Simulation summary

| crystal | symmetry | method | result |
|---|---|---|---|
| K<sub>2</sub>SrBr<sub>3</sub>Cl | Pmc2<sub>1</sub> | r2SCAN | unit cell volume (Z = 2) 498.0 Å³ |
| Hf3Ni2Pd2As4 | Pm | r2SCAN | cell volume (11 atoms) 185.2 Å³ |
| Hf<sub>5</sub>In<sub>2</sub> | C2/m | PBEsol | conventional cell volume 299.2 Å³; number of atoms in the cell 14 |
| HfTe<sub>5</sub> | Cmcm | optB86b-vdW | volume of the conventional unit cell 797.5 Å³; number of atoms in the cell 24 |
| CsInUBr<sub>6</sub> | P-31c | r²SCAN+U | unit cell volume 824.6 Å³; number of formula units Z 2; volume per atom 45.81 Å³ |
| TiSnP2N6 | Imm2 | PBE | volume of the conventional unit cell 272.9 Å³; number of atoms in the cell 20 |
| NbMoN<sub>2</sub> | P-6m2 | MACE-MPA-0 (machine-learned potential) | unit cell volume (Z = 2) 84.52 Å³ |
| La<sub>4</sub>Ru<sub>4</sub>AlGa | C2 | PET-OMat-S (machine-learned potential) | unit-cell volume 444.1 Å³; number of formula units Z 2; volume per atom 22.20 Å³ |
| YCuTe<sub>2</sub> | P3m1 | r²SCAN+rVV10 | cell volume (Z = 1) 111.0 Å³ |
| SrCo2TeO6 | R3 | r²SCAN+U | volume of the unit cell (hexagonal axes, Z = 3) 359.7 Å³; volume per atom 11.99 Å³ |
| TaTiW<sub>2</sub> | Imm2 | r2SCAN | cell volume 131.8 Å³; number of atoms in the cell 8 |
| gupeiite (Fe<sub>3</sub>Si) | - | r²SCAN+rVV10 | volume of the unit cell 176.4 Å³; number of atoms in the cell 16 |
| BaCaAu<sub>2</sub>Ag<sub>2</sub> | P-3m1 | PET-OMAD-S (machine-learned potential) | conventional cell volume 148.2 Å³; number of formula units Z 1 |
| rock salt PuAs | - | PBEsol | volume of the unit cell 191.2 Å³; number of atoms in the cell 8; volume per atom 23.90 Å³ |
| V<sub>2</sub>GaN | R-3m | PBEsol | volume of the conventional unit cell (hexagonal axes) 138.6 Å³; number of formula units Z 3 |
| Ir<sub>3</sub>Zn | P-6m2 | PBEsol | volume of the unit cell 55.55 Å³; number of atoms in the cell 4; volume per atom 13.89 Å³ |